## Ac2ONBr in I-4m2
r2SCAN+rVV10 shifted to the HSE06 gap results
n(0): 2.22
ε$_{∞}$: 4.92
index of refraction at 589 nm: 2.33
optical anisotropy Δn in the long-wavelength limit: 0.063
birefringence (λ = 589 nm): 0.093
lowest photon energy with direct absorption coefficient α$_{dir}$ ≥ 1 μm⁻¹: 2.68 eV

## PaCa$_{2}$Cs$_{3}$O$_{6}$ in C2/m
r2SCAN shifted to the HSE06 gap results
n(0): 1.89
ε$_{∞}$: 3.56
index of refraction at 589 nm: 1.92
optical anisotropy Δn in the long-wavelength limit: 0.029
birefringence (λ = 589 nm): 0.029
V$_{d}$: 38

## CaIrF6 in R-3
r2SCAN shifted to the HSE06 gap results
n(0): 1.58
ε$_{∞}$: 2.50
index of refraction at 589 nm: 1.71
optical anisotropy Δn in the long-wavelength limit: 0.029
birefringence (λ = 589 nm): 0.154
lowest photon energy with direct absorption coefficient α$_{dir}$ ≥ 1 μm⁻¹: 2.20 eV

## C$_{14}$H$_{11}$N$_{2}$O$_{11}$Tb in P-1
r2SCAN+rVV10 shifted to the HSE06 gap results
n(0): 1.80
ε$_{∞}$: 3.23
index of refraction at 589 nm: 1.85
optical anisotropy Δn in the long-wavelength limit: 0.409
birefringence (λ = 589 nm): 0.468
V$_{d}$: 18

## Bi$_{2}$Pb$_{2}$RbCs in Imm2
r2SCAN+rVV10 shifted to the HSE06 gap results
n(0): 4.24
ε$_{∞}$: 18.0
index of refraction at 589 nm: 3.80
optical anisotropy Δn in the long-wavelength limit: 0.474
birefringence (λ = 589 nm): 2.305
lowest photon energy with direct absorption coefficient α$_{dir}$ ≥ 1 μm⁻¹: 1.10 eV

## C10H12N2O10Zn2 in P21/c
r2SCAN+rVV10 shifted to the HSE06 gap results
n(0): 1.64
ε$_{∞}$: 2.68
index of refraction at 589 nm: 1.66
optical anisotropy Δn in the long-wavelength limit: 0.081
birefringence (λ = 589 nm): 0.088
V$_{d}$: 43

## C40H32N2O4 in P-1
r2SCAN+rVV10 shifted to the HSE06 gap results
n(0): 1.79
ε$_{∞}$: 3.19
index of refraction at 589 nm: 1.83
optical anisotropy Δn in the long-wavelength limit: 0.238
birefringence (λ = 589 nm): 0.272
V$_{d}$: 24

## Ba8AuSb5 in I-4
r2SCAN+rVV10 shifted to the HSE06 gap results
n(0): 3.22
ε$_{∞}$: 10.4
index of refraction at 589 nm: 3.63
optical anisotropy Δn in the long-wavelength limit: 0.205
birefringence (λ = 589 nm): 0.069
lowest photon energy with direct absorption coefficient α$_{dir}$ ≥ 1 μm⁻¹: 1.30 eV

## Cu$_{2}$Cs$_{2}$Te$_{3}$ in P-1
r2SCAN+rVV10 shifted to the HSE06 gap results
n(0): 2.91
ε$_{∞}$: 8.47
index of refraction at 589 nm: 3.23
optical anisotropy Δn in the long-wavelength limit: 1.038
birefringence (λ = 589 nm): 1.625
lowest photon energy with direct absorption coefficient α$_{dir}$ ≥ 1 μm⁻¹: 1.31 eV

## MnNaRbBr$_{4}$ in P2$_{1}$/m
r2SCAN+U+rVV10 shifted to the HSE06 gap results
n(0): 1.72
ε$_{∞}$: 2.97
index of refraction at 589 nm: 1.75
optical anisotropy Δn in the long-wavelength limit: 0.018
birefringence (λ = 589 nm): 0.019
V$_{d}$: 32

## CuAlIBr3 in P1
r2SCAN+rVV10 shifted to the HSE06 gap results
n(0): 1.91
ε$_{∞}$: 3.65
index of refraction at 589 nm: 1.96
optical anisotropy Δn in the long-wavelength limit: 0.046
birefringence (λ = 589 nm): 0.053
V$_{d}$: 29

## AcPmNa$_{2}$Te$_{4}$ in P2/m
r2SCAN+rVV10 shifted to the HSE06 gap results
n(0): 2.56
ε$_{∞}$: 6.57
index of refraction at 589 nm: 2.88
optical anisotropy Δn in the long-wavelength limit: 0.130
birefringence (λ = 589 nm): 0.222
lowest photon energy with direct absorption coefficient α$_{dir}$ ≥ 1 μm⁻¹: 2.69 eV

## RbCsAs$_{2}$S$_{4}$ in C2
r2SCAN+rVV10 shifted to the HSE06 gap results
n(0): 2.28
ε$_{∞}$: 5.20
index of refraction at 589 nm: 2.49
optical anisotropy Δn in the long-wavelength limit: 0.770
birefringence (λ = 589 nm): 1.087
lowest photon energy with direct absorption coefficient α$_{dir}$ ≥ 1 μm⁻¹: 2.79 eV

## NpCe$_{2}$Ca$_{3}$N$_{6}$ in C2/m
r2SCAN shifted to the HSE06 gap results
n(0): 2.80
ε$_{∞}$: 7.83
index of refraction at 589 nm: 2.55
optical anisotropy Δn in the long-wavelength limit: 0.320
birefringence (λ = 589 nm): 0.216
lowest photon energy with direct absorption coefficient α$_{dir}$ ≥ 1 μm⁻¹: 1.59 eV

## Tl$_{4}$NaK$_{3}$Br$_{8}$ in R-3m
r2SCAN+rVV10 shifted to the HSE06 gap results
n(0): 1.90
ε$_{∞}$: 3.63
index of refraction at 589 nm: 1.97
optical anisotropy Δn in the long-wavelength limit: 0.023
birefringence (λ = 589 nm): 0.027
V$_{d}$: 21

## UCl4F in I4/m
r2SCAN+rVV10 shifted to the HSE06 gap results
n(0): 1.80
ε$_{∞}$: 3.26
index of refraction at 589 nm: 1.85
optical anisotropy Δn in the long-wavelength limit: 0.304
birefringence (λ = 589 nm): 0.340
V$_{d}$: 26

## InHg$_{2}$F$_{8}$ in C2/m
r2SCAN+rVV10 shifted to the HSE06 gap results
n(0): 2.59
ε$_{∞}$: 6.70
index of refraction at 589 nm: 1.62
optical anisotropy Δn in the long-wavelength limit: 1.801
birefringence (λ = 589 nm): 0.610
lowest photon energy with direct absorption coefficient α$_{dir}$ ≥ 1 μm⁻¹: 0.83 eV

## GdTeBr in Pmmn
r2SCAN+rVV10 shifted to the HSE06 gap results
n(0): 2.43
ε$_{∞}$: 5.89
index of refraction at 589 nm: 2.71
optical anisotropy Δn in the long-wavelength limit: 0.328
birefringence (λ = 589 nm): 0.554
lowest photon energy with direct absorption coefficient α$_{dir}$ ≥ 1 μm⁻¹: 2.44 eV

## PdNa$_{2}$Cl$_{4}$ in P4/ncc
r2SCAN shifted to the HSE06 gap results
n(0): 1.76
ε$_{∞}$: 3.10
index of refraction at 589 nm: 1.81
optical anisotropy Δn in the long-wavelength limit: 0.232
birefringence (λ = 589 nm): 0.270
V$_{d}$: 22

## α-AlKH$_{4}$
r2SCAN shifted to the HSE06 gap results
n(0): 1.60
ε$_{∞}$: 2.56
index of refraction at 589 nm: 1.63
optical anisotropy Δn in the long-wavelength limit: 0.006
birefringence (λ = 589 nm): 0.007
V$_{d}$: 30

## Lu3Ni5O12 in Ia-3d
r2SCAN+U shifted to the HSE06 gap results
n(0): 2.52
ε$_{∞}$: 6.34
index of refraction at 589 nm: 3.12
lowest photon energy with direct absorption coefficient α$_{dir}$ ≥ 1 μm⁻¹: 1.86 eV
calculated E$_{onset}$ − E$_{g}$: 0.07 eV
lowest photon energy with direct absorption coefficient α$_{dir}$ ≥ 10 μm⁻¹: 2.09 eV

## Ni$_{5}$HfO$_{10}$B$_{2}$ in Pnma
r2SCAN+U shifted to the HSE06 gap results
n(0): 1.94
ε$_{∞}$: 3.78
index of refraction at 589 nm: 1.98
optical anisotropy Δn in the long-wavelength limit: 0.045
birefringence (λ = 589 nm): 0.050
V$_{d}$: 40

## Bi$_{2}$Ag$_{2}$NaCs$_{3}$ in Pm
r2SCAN+rVV10 shifted to the HSE06 gap results
n(0): 2.89
ε$_{∞}$: 8.34
index of refraction at 589 nm: 4.21
optical anisotropy Δn in the long-wavelength limit: 0.442
birefringence (λ = 589 nm): 1.526
lowest photon energy with direct absorption coefficient α$_{dir}$ ≥ 1 μm⁻¹: 1.55 eV

## Fr$_{3}$B$_{12}$H$_{12}$At in R-3m
r2SCAN shifted to the HSE06 gap results
n(0): 1.79
ε$_{∞}$: 3.22
index of refraction at 589 nm: 1.83
optical anisotropy Δn in the long-wavelength limit: 0.008
birefringence (λ = 589 nm): 0.009
V$_{d}$: 34